Computed values

We ran r2SCAN on TiNi2Si2 (I4/mmm, No. 139) and found that its unit cell volume is 127.3 Å³ and its number of atoms in the cell is 10. When MoCo3Al2 (P4/mmm) is calculated with r2SCAN, the conventional cell volume (Z = 1) is 72.30 Å³ and the volume per atom is 12.05 Å³. We ran optPBE-vdW on BaCrNiAs2 (I-4m2, No. 119) and found that its cell volume V (10 atoms) is 212.1 Å³. We ran r²SCAN+rVV10 on Ni2CuIn (P4/mmm, No. 123) and found that its unit cell volume is 51.29 Å³ and its number of formula units Z is 1. We ran r2SCAN on MgTiN2 (I41/amd, No. 141) and found that its cell volume is 155.0 Å³, its number of formula units Z is 4 and its volume per atom is 9.690 Å³. When Ga5AlP4Sb2 (P3m1, No. 156) is calculated with PBEsol+D3, the conventional cell volume is 272.6 Å³ and the number of atoms in the cell is 12. When Mg2SSe (P-4m2, No. 115) is calculated with r2SCAN, the cell volume (4 atoms) is 97.27 Å³ and the volume per atom is 24.32 Å³. We ran PBEsol on AlSnSb (P-3m1) and found that its cell volume V is 188.5 Å³, its number of atoms in the cell is 6 and its volume per atom is 31.41 Å³. We ran r2SCAN on CaMnNbN3 (Cc, No. 9) and found that its volume of the conventional unit cell (24 atoms) is 351.4 Å³. We ran r2SCAN on CrFeNi2 (P42/mmc, No. 131) and found that its unit cell volume is 182.9 Å³ and its number of formula units Z is 4. When Ba2Zn2SiPb (P-6m2, No. 187) is calculated with HSE06, the unit cell volume (6 atoms) is 181.5 Å³. When SrHg2Si2 (I4/mmm, No. 139) is calculated with PBE, the volume of the conventional unit cell is 235.0 Å³ and the number of atoms in the cell is 10. We ran PBE on Y2BiSbO7 (Imma, No. 74) and found that its unit cell volume is 621.8 Å³, its number of formula units Z is 4 and its volume per atom is 14.13 Å³. When Pb5S2SeTe2 (I4mm, No. 107) is calculated with MACE-MPA-0 (machine-learned potential), the unit-cell volume (20 atoms) is 634.6 Å³. We ran r2SCAN on Sc4MgPdAu9 (I4) and found that its cell volume V (Z = 2) is 541.5 Å³ and its volume per atom is 18.05 Å³. We ran r2SCAN on ScP2 (C2/m, No. 12) and found that its volume of the conventional unit cell is 228.5 Å³, its number of formula units Z is 4 and its volume per atom is 19.04 Å³. We ran SevenNet-l3i5 (machine-learned potential) on Ruddlesden–Popper Li2SrNb2O7 (I4/mmm, No. 139) and found that its unit cell volume is 297.2 Å³ and its number of atoms in the cell is 24. We ran PBE on VZrCN (R3m, No. 160) and found that its volume of the conventional unit cell (hexagonal axes) is 128.5 Å³, its number of formula units Z is 3 and its volume per atom is 10.71 Å³. We ran r2SCAN on CaGa2S2Te2 (C2) and found that its conventional cell volume is 407.7 Å³ and its number of atoms in the cell is 14. When body-centered cubic Ag is calculated with MS2, the unit cell volume (2 atoms) is 33.84 Å³ and the volume per atom is 16.92 Å³. We ran r2SCAN on TiNiGe (P-62m, No. 189) and found that its volume of the unit cell (9 atoms) is 123.3 Å³ and its volume per atom is 13.70 Å³. When BaErCuSe3 (Cmcm, No. 63) is calculated with HSE06, the unit cell volume (Z = 4) is 615.4 Å³. When Mo5Re3 (P42/nnm, No. 134) is calculated with r2SCAN, the volume of the conventional unit cell is 246.7 Å³, the number of atoms in the cell is 16 and the volume per atom is 15.42 Å³. When Fe3In4 (C2/m, No. 12) is calculated with PET-OMat-S (machine-learned potential), the cell volume V (42 atoms) is 762.0 Å³ and the volume per atom is 18.14 Å³.